Computed values

KSrSb [P63/mmc], (11-20) surface, 11.5 Å film / HISS / surface electron affinity 2.30 eV